ordered Hf0.5Ti0.5S2 [#10] | SevenNet-l3i5+D3(BJ) (machine-learned potential) | unit cell volume (6 atoms): 118.8 Å³
Al2 La1 O6 Sc1 [#164] | MACE-MPA-0 (machine-learned potential) | unit cell volume: 120.1 Å³ | number of formula units Z: 1 | volume per atom: 12.01 Å³